DFT results

compound	symmetry	functional	result
intermetallic Pd$_{8}$Bi	I4/mmm, #139	r2SCAN meta-GGA	modulus of rigidity (G) 33 GPa; modulus of elasticity 94 GPa
lutetium copper silicide (LuCuSi)	P6$_{3}$/mmc, #194	r2SCAN meta-GGA	modulus of rigidity (G) 65.1 GPa; modulus of elasticity 162 GPa; transverse contraction ratio 0.24; density 8.50 g/cc; B 99.1 GPa; A$_{U}$ 0.83
CuC$_{3}$H$_{6}$S$_{3}$I	P$\bar{1}$, #2	r2SCAN+rVV10	modulus of rigidity (G) 6.5 GPa; modulus of elasticity 16.9 GPa; transverse contraction ratio 0.30; density 2.67 g/cc; B 14.0 GPa; A$_{U}$ 2.4
LaYCo4B4	P4/mmm	r2SCAN meta-GGA	modulus of rigidity (G) 98 GPa; modulus of elasticity 241 GPa